## orthorhombic Al$_4$Ge$_3$Sb$_4$SiO$_{24}$ in Pmm2, orthorhombic
r²SCAN+rVV10 results
hole density-of-states effective mass: 1.45 m_e
smallest vertical gap to the next band up among states near the conduction band edge: 1.61 eV
energy separation to the next conduction band at the CBM: 1.74 eV
minimum VB1–VB2 splitting over states near the VBM: 0.45 eV
smallest principal effective mass of holes: 1.31 m_e
hole effective mass in the heaviest direction: 2.06 m_e